Simulation summary

Task: estimate the r²SCAN+SOC result for conduction electrons in ZnHg2Te3 (space group Cc, No. 9) (remark: The undoped crystal's own electrons and holes change the coefficient by 10 μV/K or more up to 10¹⁸ per cm³ at 600 K and up to 10¹⁹ at 900 K, and the second set's often at heavier doping and lower temperature too. Those values hang on the gap, and on giving electrons and holes the same relaxation time. r2SCAN usually makes a gap too narrow. HSE06 gives these bands a gap of 0.38 eV).
Answer: S (600 K, doping 1e+18 cm⁻³) -83 μV/K and S (600 K, doping 1e+19 cm⁻³) -76 μV/K

Q: What does DFT-r2SCAN give for Au5Cu5La2 (space group Pmmm, No. 47)?
A: The reflectance (λ = 450 nm) is 47 %, the reflectance (λ = 550 nm) is 51 %, the reflectance (λ = 633 nm) is 53 % and the reflectance (λ = 650 nm) is 56 %.

Q: What does DFT-HSE06 give for a barium vacancy defect in MgBaTe2 (space group Pnma, No. 62) (remark: further charges may be stable)?
A: The (0/2+) level relative to the valence band maximum is 0.36 eV, the (0/2+) level's depth below the conduction band minimum is 1.59 eV, the (2-/0) level relative to the valence band maximum is 0.67 eV and the (2-/0) level's depth below the conduction band minimum is 1.28 eV.

Q: What does DFT-r2SCAN give for YbKP3O9 (space group P-6c2, No. 188) (remark: may be too low, without LO-TO splitting)?
A: The ω_max is 1296 cm^-1.

Q: What does DFT-r2SCAN give for magnesium scandium selenide (space group I-42d, No. 122)?
A: The electron effective mass is 0.92 mₑ.

Q: What does r²SCAN+rVV10 give for MnBa2S3 (space group Pnma, No. 62) (absolute temperature 600 K)?
A: The lattice thermal conductivity along the a axis is 1.1 W/m-K, the phonon thermal conductivity along b is 1.6 W/m-K and the lattice thermal conductivity along the c axis is 1.0 W/m-K.

Q: What does DFT-r2SCAN give for Zn5Pt6Sc (space group Cmmm, No. 65)?
A: The imaginary part of the dielectric constant due to interband transitions at 3 eV is 14 and the imaginary part of the dielectric constant due to interband transitions at 5 eV is 8.1.

Task: estimate the DFT-r2SCAN result for a self-trapped hole in Ca2VO4Cl (space group Pbcm).
Answer: self-trapping energy 0.81 eV, energy level above the valence band maximum 2.28 eV, distortion energy E_dist 1.47 eV and hopping barrier 0.12 eV

Q: What does DFT-r2SCAN give for CoMn (space group Pm-3m, No. 221) (remark: metallic, and in good metals electrons carry most of the heat)?
A: The B/G ratio is 1.76, the longitudinal elastic wave velocity (vl) is 6.61 km s⁻¹, the transverse speed of sound is 3.76 km s⁻¹, the average sound speed v_avg is 4.18 km s⁻¹, the T_Debye is 551 K and the amorphous limit of the lattice thermal conductivity is 1.5 W/m-K.

Task: estimate the DFT-PBEsol result for Na4K3RbS4 (space group I4mm, No. 107).
Answer: static relative permittivity 9.1

Q: What does r²SCAN+rVV10 give for Fr3Sb2Br9 (space group P-3m1, No. 164)?
A: The distance to the convex hull is 0.0 meV per atom, the crystallographic density Dx is 5.18 g/cc and the formation energy with SOC is -1.324 eV/atom.

Q: What does r²SCAN+rVV10 with HSE06 band edges give for a fcc Ag(110) contact on anti-bixbyite Mg3P2(110), coincidence cell 2 (remark: this method failed a lab check: a barrier's change between two metals on one substrate)?
A: The Ec − EF at the interface is 0.648 eV and the EF − Ev at the interface is 1.58 eV.

Task: estimate the DFT-r2SCAN result for EuCuC2O6 (space group C2/c, No. 15).
Answer: theoretical E_gap 0.00 eV

Q: What does DFT-r2SCAN give for Fe2LaAsN (space group Cmcm, No. 63) (remark: metallic, and in good metals electrons carry most of the heat)?
A: The B/G ratio is 1.79, the longitudinal elastic wave velocity (vl) is 5.44 km s⁻¹, the transverse speed of sound is 3.08 km s⁻¹, the average sound speed v_avg is 3.42 km s⁻¹, the T_Debye is 409 K and the amorphous limit of the lattice thermal conductivity is 1.0 W/m-K.

Q: What does DFT-r2SCAN give for AgGaS2O8 (space group C2/m, No. 12)?
A: The mean Bader charge on silver atoms is 0.81 e, the mean Bader charge on gallium atoms is 2.15 e, the mean Bader charge on sulfur atoms is 4.10 e and the mean Bader charge on oxygen atoms is -1.40 e.

Task: estimate the DFT-r2SCAN result for Sm2O2Se (space group P-3m1, No. 164).
Answer: frequency of the strongest IR mode 342 cm^-1, intensity of the strongest IR band 2058 km/mol, sum of infrared (IR) band intensities 3639 km/mol and frequency of the highest polar LO mode 545 cm^-1